DFT results

- chalcopyrite copper gallium telluride (CuGaTe2): r2SCAN+rVV10, harmonic highest r2SCAN phonon frequency 220 cm^-1, S_vib(298 K, r2SCAN) 158.8 J/(mol K), most negative vibrational frequency with the r2SCAN meta-GGA (0 if all frequencies are real) 0 cm^-1, single-axis r.m.s. atomic displacement √⟨u²⟩ of Te at T = 0 K (r2SCAN meta-GGA) 0.0385 Å, average vibrational frequency of Te (r2SCAN) 121 cm^-1, ⟨F⟩_Te (r²SCAN) 136 N/m
- monazite-type CaSO4 (P21/c): r2SCAN+rVV10, harmonic highest r2SCAN phonon frequency 1258 cm^-1, S_vib(298 K, r2SCAN+vdW) 103.8 J/(mol K), most negative vibrational frequency with the r2SCAN meta-GGA (0 if all frequencies are real) 0 cm^-1; vs experimental value: CaSO4 (insoluble form, Cmcm): standard entropy = 106.7 J/(mol K) (298 K)
- erbium gallium telluride (Er3GaTe2) (Immm): r2SCAN+rVV10, harmonic highest r2SCAN phonon frequency 192 cm^-1, S_vib(298 K, r2SCAN) 255.6 J/(mol K), most negative vibrational frequency with the r2SCAN meta-GGA (0 if all frequencies are real) 0 cm^-1, single-axis r.m.s. atomic displacement √⟨u²⟩ of Te at T = 0 K (r2SCAN meta-GGA) 0.0359 Å, average vibrational frequency of Te (r2SCAN) 118 cm^-1, ⟨F⟩_Te (r²SCAN) 114 N/m
- Th2BI2 (R-3m): r2SCAN+rVV10, harmonic highest r2SCAN phonon frequency 422 cm^-1, S_vib(298 K, r2SCAN) 204.0 J/(mol K), largest imaginary phonon frequency from dispersion-corrected r2SCAN (given as negative, 0 if none) 0 cm^-1
- thallium promethium iodide (TlPm2I2) (R-3m): r2SCAN+rVV10, harmonic highest r2SCAN phonon frequency 152 cm^-1, S_vib(298 K, r2SCAN) 247.5 J/(mol K), largest imaginary phonon frequency from dispersion-corrected r2SCAN (given as negative, 0 if none) 0 cm^-1
- copper gallium telluride (Cu3GaTe4) (Pmn21): r2SCAN+rVV10, harmonic highest r2SCAN phonon frequency 204 cm^-1, S_vib(298 K, r2SCAN) 321.6 J/(mol K), most negative vibrational frequency with the r2SCAN meta-GGA (0 if all frequencies are real) 0 cm^-1, single-axis r.m.s. atomic displacement √⟨u²⟩ of Te at T = 0 K (r2SCAN meta-GGA) 0.0398 Å, average vibrational frequency of Te (r2SCAN) 116 cm^-1, ⟨F⟩_Te (r²SCAN) 127 N/m
- Hf4Be2GeSiTe2 (Imm2): r2SCAN+rVV10, harmonic highest r2SCAN phonon frequency 623 cm^-1, S_vib(298 K, r2SCAN) 298 J/(mol K), most negative vibrational frequency with the r2SCAN meta-GGA (0 if all frequencies are real) 0 cm^-1, single-axis r.m.s. atomic displacement √⟨u²⟩ of Ge at T = 0 K (r2SCAN meta-GGA) 0.0348 Å, average vibrational frequency of Ge (r2SCAN) 219 cm^-1, ⟨F⟩_Ge (r²SCAN) 226 N/m
- InSbTe3 (R3m): r2SCAN+rVV10, harmonic highest r2SCAN phonon frequency 170 cm^-1, S_vib(298 K, r2SCAN) 242.0 J/(mol K), most negative vibrational frequency with the r2SCAN meta-GGA (0 if all frequencies are real) 0 cm^-1, average vibrational frequency of Sb (r2SCAN) 91 cm^-1, ⟨F⟩_Sb (r²SCAN) 70 N/m
- ordered InSb0.25As0.75 (P-43m): r2SCAN+rVV10, harmonic highest r2SCAN phonon frequency 219 cm^-1, S_vib(298 K, r2SCAN) 79.8 J/(mol K), most negative vibrational frequency with the r2SCAN meta-GGA (0 if all frequencies are real) 0 cm^-1, single-axis r.m.s. atomic displacement √⟨u²⟩ of Sb at T = 0 K (r2SCAN meta-GGA) 0.0395 Å, average vibrational frequency of Sb (r2SCAN) 131 cm^-1, ⟨F⟩_Sb (r²SCAN) 152 N/m